r2SCAN gives Cd5(BO3)3Cl (Cm) an elastic constant (C44) of 22.9 GPa, an elastic constant (C55) of 31.2 GPa, an elastic constant (C66) of 42.1 GPa, an elastic constant (C15) of 15.6 GPa, an elastic constant (C25) of 9.0 GPa and an elastic constant (C35) of 5.8 GPa.

r2SCAN gives orthorhombic Ta7Nb5 (Cmmm, no. 65) an elastic constant (C44) of 35.8 GPa, an elastic constant (C55) of 39.8 GPa and an elastic constant (C66) of 35.9 GPa.

r2SCAN predicts that tetragonal NiRhZnGe (I-4m2, no. 119) (remark: elastically unstable) has an elastic constant (C11) of 164 GPa, an elastic constant (C12) of 220 GPa, an elastic constant (C13) of 162 GPa, an elastic constant (C33) of 227 GPa, an elastic constant (C44) of 67.9 GPa and an elastic constant (C66) of 104 GPa.

r2SCAN gives monoclinic Nb2CuSi2 (C2/m, no. 12) an elastic constant (C46) of -0.4 GPa.

r2SCAN predicts that monoclinic Y2Pd2Al (C2/c, no. 15) has an elastic constant (C11) of 148 GPa, an elastic constant (C12) of 78.2 GPa, an elastic constant (C13) of 72.1 GPa, an elastic constant (C22) of 133 GPa, an elastic constant (C23) of 82.4 GPa and an elastic constant (C33) of 132 GPa.

r2SCAN predicts that La3Pd3Al8 (Immm) has an elastic constant (C44) of 55.3 GPa, an elastic constant (C55) of 62.3 GPa and an elastic constant (C66) of 65.2 GPa.

r2SCAN+rVV10 predicts that orthorhombic C4H24B2MgN4 (P21212, no. 18) has an elastic constant (C11) of 30.9 GPa, an elastic constant (C12) of 6.6 GPa, an elastic constant (C13) of 11.9 GPa, an elastic constant (C22) of 30.1 GPa, an elastic constant (C23) of 8.6 GPa and an elastic constant (C33) of 31.4 GPa.

r2SCAN+rVV10 gives monoclinic C4H10Hg2O6P2 (P21/c, no. 14) an elastic constant (C46) of 6.1 GPa.

r2SCAN predicts that orthorhombic ZnSnO3 (Pnma, no. 62) has an elastic constant (C44) of 92.3 GPa, an elastic constant (C55) of 92.9 GPa and an elastic constant (C66) of 71.6 GPa.

r2SCAN gives cubic MgTiIrZn (F-43m, no. 216) an elastic constant (C11) of 184 GPa, an elastic constant (C12) of 128 GPa and an elastic constant (C44) of 81.1 GPa.

r2SCAN gives rhombohedral AgIn2SbO6 (R3, no. 146) an elastic constant (C11) of 250 GPa, an elastic constant (C12) of 142 GPa, an elastic constant (C13) of 92.6 GPa, an elastic constant (C33) of 179 GPa, an elastic constant (C44) of 35.7 GPa and an elastic constant (C14) of 3.0 GPa.

r2SCAN predicts that Ca2NiB10 (Pbam) has an elastic constant (C44) of 87.8 GPa, an elastic constant (C55) of 89.2 GPa and an elastic constant (C66) of 201 GPa.